| Formula | Space group | Functional | Hole mass (harmonic mean over directions) [m_e] |
|---|---|---|---|
| SnZn₅Te₆ | P3m1 | DFT-LDA | 0.315 |